r2SCAN predicts that Y4AlSn3 (space group Pmm2, No. 25) has a Vzz at the Al nucleus of -1.59 ×10²¹ V/m², a quadrupole asymmetry parameter for aluminum of 0.97, a magnitude of CQ(Al) of 5.63 MHz and a highest-frequency Al NQR line of 1.50 MHz. r2SCAN predicts that Ca2LaTaN4 (space group Pmn2_1, No. 31) (600 K) has a phonon frequency below which 50% of the heat is carried for a grain size of 100 nm of 61 cm⁻¹ and a phonon frequency below which 90% of the heat is carried for a grain size of 100 nm of 200 cm⁻¹.